TiCrB4 (No. 71) by r2SCAN meta-GGA -> unit-cell volume (12 atoms) 97.92 Å³
ZrSiO4 (No. 3) by SevenNet-l3i5+D3(BJ) (machine-learned potential) -> conventional cell volume (Z = 3) 280.8 Å³, volume per atom 15.60 Å³
zircon-type ScPO4 by revPBE+D3 -> unit-cell volume 253.0 Å³, number of atoms in the cell 24, volume per atom 10.54 Å³
MgScZrTi2N5 (No. 160) by r2SCAN meta-GGA -> conventional cell volume (hexagonal axes) 316.2 Å³, number of formula units Z 3
CsCl-type PdLi (No. 221) by DFT (PBEsol) -> cell volume V (2 atoms) 25.39 Å³
RuPtNi2Ge2 (No. 99) by r2SCAN meta-GGA -> unit cell volume (6 atoms) 79.68 Å³
Nb3ZrBi2P2 (No. 156) by PET-OMat-S (machine-learned potential) -> unit cell volume (Z = 1) 164.0 Å³
Cs2LiAsS4 (No. 70) by r2SCAN+rVV10 -> unit-cell volume (Z = 8) 1948 Å³
La4Pt2Au (No. 15) by r2SCAN meta-GGA -> unit cell volume 801.4 Å³, number of atoms in the cell 28
CsLaS2 (No. 194) by r2SCAN+rVV10 -> cell volume V (Z = 2) 259.7 Å³
BaMgAu2Ga (No. 119) by PET-MAD-S 1.6 (machine-learned potential) (remark: doubtful: it relaxed to a cell whose proportions differ from the given one's by over 8%) -> unit cell volume 237.8 Å³, number of formula units Z 2
SrCd2Si2 (No. 139) by MACE-MPA-0 (machine-learned potential) -> volume of the conventional unit cell 228.0 Å³, number of atoms in the cell 10